Simulation summary

According to r²SCAN, ordered ZnSn<sub>0.5</sub>Ge<sub>0.5</sub>N<sub>2</sub> in Pmn2<sub>1</sub>, orthorhombic has a unit-cell volume of 197.3 Å³, a number of atoms in the cell of 16 and a volume per atom of 12.33 Å³.